crystal & space group & functional & remark & calculated least direct gap [eV] \\
\hline
rhombohedral RbNdTe2 & R-3m & HSE06 & 4f levels left out & 2.67 \\